Computed values

AlSiS (R-3m, #166) by HSE06+D3(BJ) → calculated bandgap 1.5 eV
CdSe (I432), start: HSE06 by GW (G0W0@HSE06) → calculated bandgap 2.2 eV; vs experiment: CdSe (phase not stated): band gap = 1.8 eV (300 K, direct; wurtzite or zinc blende not distinguished)
YLuSi2O7 (C2, #5) by HSE06 hybrid DFT → calculated bandgap 6.6 eV
SrAg2MnBr8 (P2/m) by HSE06 hybrid DFT → calculated bandgap 0.0 eV
ordered Rb2S0.5Se0.5 (R-3m, #166), with the lattice vectors of K4SSe by HSE06 hybrid DFT → calculated bandgap 3.2 eV
MnLi2I4 (I-42m, #121) by HSE06 hybrid DFT → calculated bandgap 4.5 eV
KZnN3O6 (R3) by CAM-B3LYP → calculated bandgap 7.6 eV
Ti2VO7P (P1, #1) by HSE06 hybrid DFT → calculated bandgap 2.1 eV
CaLi2Se2 (P-3m1, #164) by HSE06 hybrid DFT → calculated bandgap 3.9 eV
Li4PdHgSn2 (P-4m2) by HSE06 hybrid DFT → calculated bandgap 0.0 eV
WMoTe2Se2 (P-6m2) by HSE06 hybrid DFT → calculated bandgap 1.1 eV
MgO (P3m1), on the lattice of ZnO by HSE06 hybrid DFT → calculated bandgap 5.3 eV; vs experiment: unstrained MgO (magnesia, Fm-3m): band gap = 7.8 eV
RhCuAl2 (P4/mmm) by r2SCAN meta-GGA → calculated bandgap 0.0 eV
SnInF5 (Immm, #71), under biaxial strain of +1.5% in the (001) plane, other dimensions fixed by HSE06 hybrid DFT → calculated bandgap 3.2 eV
ordered GaAs0.5Sb0.5 (R-3m, #166) by SOGGA11 → calculated bandgap 0.0 eV; vs experiment: GaAs0.5Sb0.5 (alloy, F-43m): band gap = 0.81 eV
GaBP2 (P3m1, #156), ε_biax = +1.5% in the (0001) plane by revTPSS → calculated bandgap 0.2 eV